| formula | space group | theory | result |
|---|---|---|---|
| NaBi₂OS₂Cl | P4/nmm | r²SCAN+rVV10 | unit cell volume (14 atoms) 304.6 Å³ |
| PbHfO$_{4}$ (lead hafnium oxide) | No. 88 | r2SCAN | volume of the unit cell (Z = 4) 288.5 Å³; volume per atom 12.02 Å³ |